Calculated properties

[PBEsol] Cu2HgI4 (space group P-42m, #111): lowest optical phonon at the zone centre (negative if imaginary) = 35.53 cm⁻¹, mean linear thermal expansion coefficient at 300 K = 13.84 10⁻⁶/K, mean Grüneisen parameter at 300 K = 0.756, heat capacity at constant pressure at 300 K = 172.83 J/(mol K), entropy at 298.15 K = 353.71 J/(mol K)
[PBEsol+DMFT] W2TiAl (space group P42/mmc, #131): electronic heat capacity coefficient γ = 11.912 mJ/(mol K²)
[PBEsol+DMFT] ZrNb2CrC4 (11-20) surface (space group R3m, #160), 4.7 Å thick film: electronic heat capacity coefficient γ = 17.448 mJ/(mol K²)
[r2SCAN+rVV10] amorphous Zr87Y13 oxide (remark: a learned potential made the glass): vibrational entropy at 300 K = 2.29 k_B per atom, zero-point energy = 67.3 meV/atom
[r2SCAN, harmonic, at constant volume] Li2Ni2Ga3 (space group R-3m, #166): harmonic heat capacity at 298 K by r2SCAN = 156.8 J/(mol K)
[r2SCAN+rVV10] Ac2GeCl2 (space group P-3m1, #164): vibrational entropy (50 K) = 31.0 J/(mol K), vibrational entropy (100 K) = 84.0 J/(mol K), vibrational entropy (200 K) = 158.5 J/(mol K), vibrational entropy (298 K) = 206.0 J/(mol K), vibrational entropy (600 K) = 291.5 J/(mol K), vibrational entropy (1000 K) = 355.0 J/(mol K)
[PBEsol+DMFT] D019 MoRh3 (space group P63/mmc): electronic heat capacity coefficient γ = 9.148 mJ/(mol K²)
[r2SCAN] Zr63Ti37 glass (remark: a learned potential made the glass; some cells are partly ordered): vibrational entropy at 300 K = 4.50 k_B per atom, zero-point energy = 26.9 meV/atom
[r2SCAN+rVV10] BaPdAgSb2 (space group P4/nmm, #129): energy above hull = 82 meV/atom, cohesive energy = 3.77 eV/atom, states at Fermi level = 0.41 per eV per atom, unenhanced Sommerfeld coefficient = 4.80 mJ/(mol K²), density = 7.73 g/cm³, formation energy with spin-orbit coupling = -0.680 eV/atom
[PBEsol+DMFT] Fe6NiIrAl8 (space group I4/mmm, #139): electronic heat capacity coefficient γ = 74.83 mJ/(mol K²)
[PBEsol+DMFT] Mo3Au5 (space group Cmmm, #65), at the lattice parameters of Cr3Au5: electronic heat capacity coefficient γ = 36.376 mJ/(mol K²)
[PBEsol+DMFT at 600 K with a fixed double counting] Fe6Al9Ge (space group P4mm, #99), double counting: fixed, bands: pbesol, kelvin: 600: magnetic ions' share of the states at the poorer edge of the gap by DMFT, taken as 0 if there is no gap or a wide band sets it = 0.00 %, electronic heat capacity coefficient by DMFT = 27 mJ/(mol K²)
[PBEsol+DMFT] Rh3Ru5 (space group P2/m, #10): electronic heat capacity coefficient γ = 21.880 mJ/(mol K²)
[r2SCAN] Pd6S (space group P-31c, #163): energy above hull = 4 meV/atom, cohesive energy = 4.09 eV/atom, states at Fermi level = 0.57 per eV per atom, unenhanced Sommerfeld coefficient = 9.45 mJ/(mol K²), density = 10.38 g/cm³
[PBEsol+DMFT] AlCo2Cu4 (space group P1, #1): electronic heat capacity coefficient γ = 37.177 mJ/(mol K²)
[r2SCAN] PdCuAu2 (space group P4/mmm, #123): energy above hull = 13 meV/atom, cohesive energy = 3.81 eV/atom, states at Fermi level = 0.27 per eV per atom, unenhanced Sommerfeld coefficient = 2.52 mJ/(mol K²), density = 15.26 g/cm³, formation energy with spin-orbit coupling = -0.113 eV/atom
[PBEsol+DMFT] RuNi4Ag3 (space group P1, #1): electronic heat capacity coefficient γ = 85.44 mJ/(mol K²)
[r2SCAN, harmonic] Co3Mn10N13 (space group C2/m, #12): ratio of the lowest phonon gap's upper edge to its lower (1 if there is no gap) by r2SCAN = 1, zero-point energy by r2SCAN = 59.9 meV per atom, vibrational entropy at 298 K by r2SCAN = 481 J/(mol K), harmonic heat capacity per volume at 298 K by r2SCAN = 3.8 MJ/(m³·K)
[PET-MAD, harmonic, on a structure that the potential relaxed and DFT didn't] Mg3VN2Se2 (space group Pca21, #29): ratio of the lowest phonon gap's upper edge to its lower (1 if there is no gap) by a learned potential = 1.19, zero-point energy by a learned potential = 53.2 meV per atom, vibrational entropy at 298 K by a learned potential = 196.0 J/(mol K)
[r2SCAN, harmonic, at constant volume] Pt2RhGe (space group Fmmm): harmonic heat capacity at 298 K by r2SCAN = 95.6 J/(mol K)
[r2SCAN] HfZnGa2 (space group P4/mmm, #123): energy above hull = 0.0 meV/atom, cohesive energy = 3.80 eV/atom, states at Fermi level = 0.23 per eV per atom, unenhanced Sommerfeld coefficient = 2.20 mJ/(mol K²), density = 9.84 g/cm³, formation energy with spin-orbit coupling = -0.420 eV/atom
[r2SCAN] Rb2SnSi3O9 (space group P63/m, #176): isochoric heat capacity (50 K) = 58 J/(mol K), isochoric heat capacity (100 K) = 122 J/(mol K), isochoric heat capacity (200 K) = 206 J/(mol K), isochoric heat capacity (298 K) = 256 J/(mol K), isochoric heat capacity (600 K) = 328 J/(mol K), isochoric heat capacity (1000 K) = 356 J/(mol K)
[r2SCAN] YbPuSi2O7 (space group C2, #5): energy above hull = 0.0 meV/atom, cohesive energy = 6.45 eV/atom, states at Fermi level = 0.90 per eV per atom, unenhanced Sommerfeld coefficient = 23.3 mJ/(mol K²), density = 6.63 g/cm³, formation energy with spin-orbit coupling = -3.318 eV/atom
[r2SCAN] BaScF6 (space group R-3m, #166): energy above hull = 129 meV/atom, cohesive energy = 5.03 eV/atom, states at Fermi level = 0.58 per eV per atom, unenhanced Sommerfeld coefficient = 11.04 mJ/(mol K²), density = 4.08 g/cm³